{"compound": "GaAs", "system": "Se-Cu pair (Se(As)–Cu(Ga))", "method": "HSE06", "magnetic moment (q = 0) [Bohr magnetons]": 1, "magnetic moment (q = -1) [Bohr magnetons]": 0}
{"compound": "HfZrO₄", "space_group": "Pc, monoclinic", "system": "H-vacancy pair (Hᵢ–Vac(Hf)), ordered alloy structure", "method": "HSE06", "remark": "the host may rearrange around v_Hf–H_i(+1)", "magnetic moment (q = +1) [Bohr magnetons]": 0}
{"compound": "monoclinic HfO₂", "system": "Zr-Mg pair (Zr(Hf)–Mg(Hf))", "method": "HSE06", "magnetic moment (q = 0) [Bohr magnetons]": 0, "magnetic moment (q = -2) [Bohr magnetons]": 0}
{"compound": "InP", "system": "Mg-Be pair (Mg(In)–Be(In))", "method": "HSE06", "magnetic moment (q = 0) [Bohr magnetons]": 0, "magnetic moment (q = -2) [Bohr magnetons]": 0}
{"compound": "baddeleyite (ZrO₂)", "system": "Sc-Ga pair (Sc(Zr)–Ga(Zr))", "method": "HSE06", "remark": "the host may rearrange around Ga_Zr–Sc_Zr(0)", "magnetic moment (q = 0) [Bohr magnetons]": 0}
{"compound": "4H-SiC", "system": "As-Al pair (As(Si)–Al(Si))", "method": "HSE06", "magnetic moment (q = 0) [Bohr magnetons]": 0}
{"compound": "alpha-Al₂O₃", "space_group": "R3̄c, rhombohedral", "system": "Zn-Zn pair (Zn(Al)–Zn(Al))", "method": "HSE06", "magnetic moment (q = 0) [Bohr magnetons]": 2, "magnetic moment (q = -1) [Bohr magnetons]": 1, "magnetic moment (q = -2) [Bohr magnetons]": 0}
{"compound": "alpha-quartz SiO₂", "space_group": "P3₂21, trigonal", "system": "F replacing O", "method": "HSE06", "magnetic moment (q = +1) [Bohr magnetons]": 0, "magnetic moment (q = -1) [Bohr magnetons]": 0}
{"compound": "HfSiO4", "space_group": "I41/amd", "system": "Si vacancy", "method": "HSE06", "remark": "v_Si(+2) can rearrange into a lower defect; the host may rearrange around v_Si(+2); v_Si can rearrange into a lower defect", "magnetic moment (q = +2) [Bohr magnetons]": 4}
{"compound": "2H-WSe₂", "system": "Cl replacing Se", "method": "HSE06", "magnetic moment (q = +1) [Bohr magnetons]": 0, "magnetic moment (q = 0) [Bohr magnetons]": 1}
{"compound": "bixbyite In2O3", "space_group": "Ia-3", "system": "F on O's site next to Si on In's site", "method": "HSE06", "magnetic moment (q = +2) [Bohr magnetons]": 0}
{"compound": "monoclinic InGaZnO₄", "space_group": "P2/m, monoclinic", "system": "vacancy-N pair (Vac(O)–N(O)), ordered alloy structure", "method": "HSE06", "remark": "the host may rearrange around N_O–v_O(+4); N_O–v_O(+4) may not be converged", "magnetic moment (q = +4) [Bohr magnetons]": 1}
{"compound": "rhombohedral LaAlO₃", "system": "Mg-Ca pair (Mg(Al)–Ca(La))", "method": "HSE06", "remark": "the host may rearrange around Ca_La–Mg_Al(+2); a level of Ca_La–Mg_Al may be missing", "magnetic moment (q = +2) [Bohr magnetons]": 2}
{"compound": "ZnO", "system": "Na-Mg pair (Na(Zn)–Mg(Zn))", "method": "HSE06", "remark": "a level of Mg_Zn–Na_Zn(0) may be missing", "magnetic moment (q = 0) [Bohr magnetons]": 1}